Simulation summary

| Compound | Space group | Case | Functional | Theoretical band gap [eV] |
|---|---|---|---|---|
| orthorhombic AlW5Ta6 | Immm | (001) facet, d_slab = 20.5 Å | GGA-PBEsol | 0.0 |